DFT results

formula, symmetry, theory, Mg–Au nearest-neighbor distance [Å], Mg–Ga nearest-neighbor distance [Å]
Mg4Au3Ga, P4/mmm, DFT-r2SCAN, 2.80, 2.91